Cr8PaTiSn7As7O48 (space group C2, monoclinic) by r²SCAN+U → conventional cell volume (144 atoms) 1516 Å³
VWPd2 (space group Cmmm, orthorhombic) by SevenNet-0 (machine-learned potential) → unit cell volume (8 atoms) 119.7 Å³
Mg3Zr2 (space group R-3m, rhombohedral) by EAM (force field) → cell volume (hexagonal axes, 15 atoms) 338.6 Å³
MnF3 (space group P42/mnm, tetragonal) by r²SCAN+U → unit cell volume (Z = 4) 203.4 Å³